Calculated properties

Compound & Space group & Theory & Result \\
\hline
Zr3IrPdIn3 & P-6 & DFT (PBEsol) & cell volume 159.3 Å³; number of formula units Z 1 \\
TiIr7 & Fm-3m & PET-OMat-S (machine-learned potential) & unit cell volume (Z = 4) 465.2 Å³; volume per atom 14.54 Å³ \\
VRuRh2 & P4/mmm & r2SCAN meta-GGA & cell volume V (Z = 1) 53.68 Å³ \\
CdPtRh2O6 & Cmmm & r2SCAN meta-GGA & unit cell volume (20 atoms) 228.8 Å³ \\